Compound; Symmetry; Theory; Spin moment of Cu [μB]
Cu1 Hg1 O6 Se2; P2_1/c; BEEF-vdW; 0.59